With r2SCAN+U+rVV10, we obtain for Fe2O(SO4)2·7H2O (P-1, triclinic) an oxygen 2p occupation number per atom of 5.0 and a barycentre of the filled part of the O 2p band referenced to the valence band edge Ev of -3.26 eV.

Calculations on BaAu10In (Pmmm, orthorhombic) with DFT (r2SCAN) yield an indium 5p occupation number per atom of 1.9 and a DOS-weighted average of E − EF over occupied In 5p states of -3.68 eV.

Calculations on BaAgBiSe3 (P2_1/m, monoclinic) with r2SCAN+rVV10 yield a silver 4d occupation number per atom of 9.9, a barycentre of the filled part of the Ag 4d band referenced to the valence band edge Ev of -3.67 eV, a barium 5p occupation number per atom of 6.0, a barycentre of the filled part of the Ba 5p band referenced to the valence band edge Ev of -12.94 eV, a bismuth 6s occupation number per atom of 2.0 and a barycentre of the filled part of the Bi 6s band referenced to the valence band edge Ev of -10.37 eV.

With DFT (r2SCAN), we obtain for CeIr2P2 (P4/nmm, tetragonal) a cerium 5d occupation number per atom of 2.5, a DOS-weighted average of E − EF over occupied Ce 5d states of -3.46 eV, a cerium 4f occupation number per atom of 1.1, a DOS-weighted average of E − EF over occupied Ce 4f states of -0.74 eV, an iridium 5d occupation number per atom of 7.8 and a DOS-weighted average of E − EF over occupied Ir 5d states of -3.91 eV.